Calculated properties

[PET-MAD-S 1.6 (machine-learned potential)] MgZnIn2Si2N6 [P1, triclinic]: cell volume V = 143.5 Å³, number of atoms in the cell = 12
[HSE06] NaNbSe3 [R-3, rhombohedral]: unit-cell volume (hexagonal axes) = 789.4 Å³, number of formula units Z = 6, volume per atom = 26.31 Å³
[HSE06] Pb3Hf2ZrO9 [P3m1, trigonal]: volume of the unit cell (15 atoms) = 217.7 Å³, volume per atom = 14.51 Å³
[PBE] Au3Ga3Bi2 [Pmm2, orthorhombic]: volume of the unit cell (8 atoms) = 199.9 Å³
[PBEsol] Co2MnNiB2 [Fmm2, orthorhombic]: cell volume V (Z = 4) = 207.7 Å³, volume per atom = 8.652 Å³
[r2SCAN] KC2O2N5 [P-1]: unit cell volume = 520.4 Å³, number of formula units Z = 4, volume per atom = 13.01 Å³
[vdW-DF-cx] InAlO3 [R32]: cell volume (hexagonal axes) = 325.0 Å³, number of formula units Z = 6
[HSE06] TbRu2B2 [I4/mmm, tetragonal]: unit-cell volume (Z = 2) = 148.0 Å³
[r2SCAN] Mo3Ru5 [Pmm2, orthorhombic]: unit cell volume (8 atoms) = 114.6 Å³
[r2SCAN+U+rVV10] CoCrCl4 [P2_12_12, orthorhombic]: volume of the unit cell = 251.6 Å³, number of atoms in the cell = 12
[r2SCAN] Ni3AgCu2 [P3m1]: unit cell volume = 72.36 Å³, number of formula units Z = 1, volume per atom = 12.06 Å³
[r2SCAN+SOC] K2AcYSe4 [P2/m, monoclinic]: unit cell volume = 255.2 Å³, number of atoms in the cell = 8
[PBEsol] ZnCdGaNO2 [P2_1, monoclinic]: conventional cell volume = 155.3 Å³, number of formula units Z = 2
[LDA] Ca6Te2S3Se [C2, monoclinic]: unit cell volume = 597.3 Å³, number of formula units Z = 2
[r2SCAN] Ni5GaAs2 [Immm, orthorhombic]: volume of the conventional unit cell = 201.8 Å³, number of atoms in the cell = 16
[r2SCAN] Hf4Zr3IrSi8 [Pm, monoclinic]: unit cell volume (Z = 1) = 268.0 Å³